First-principles data

formula; space group; theory; magnetic moment [μB/formula unit]
CsLaRu4As4; P4/mmm; PBEsol; 0.00
cubic AlTiZr2; #225; HSE06; 2.64